First-principles data

[HSE06] LaAuO2 (R-3m): conventional cell volume (hexagonal axes) = 232.1 Å³, number of formula units Z = 3
[r²SCAN+rVV10] Cs2ZnGeS4 (C2): conventional cell volume (16 atoms) = 480.3 Å³, volume per atom = 30.02 Å³
[PBEsol] Y3GeSe2 (C2/m): conventional cell volume = 283.9 Å³, number of formula units Z = 2
[r2SCAN] Y3Ni4Cu2 (C2/m): conventional cell volume = 304.6 Å³, number of formula units Z = 2
[HSE06] Ga3Al2Bi2Sb3 (C2): conventional cell volume (20 atoms) = 604.1 Å³, volume per atom = 30.21 Å³
[r2SCAN] CoNiGeSi (Pmn21): conventional cell volume (8 atoms) = 98.80 Å³, volume per atom = 12.35 Å³
[PBEsol] HfTi2C3 (Immm): conventional cell volume = 128.7 Å³, number of atoms in the cell = 12
[PBEsol] cubic perovskite LiBaF3: conventional cell volume (5 atoms) = 61.86 Å³
[r2SCAN] CsPb3O6 (Cmcm): conventional cell volume (40 atoms) = 886.4 Å³
[PET-OMat-S (machine-learned potential)] Sc3TiSn2N2 (P3m1): conventional cell volume = 131.4 Å³, number of formula units Z = 1, volume per atom = 16.43 Å³
[N12] AuPd3In2 (Amm2): conventional cell volume = 202.5 Å³, number of atoms in the cell = 12
[PET-MAD-S 1.6 (machine-learned potential)] TiZrC2 (P63mc): conventional cell volume = 106.6 Å³, number of atoms in the cell = 8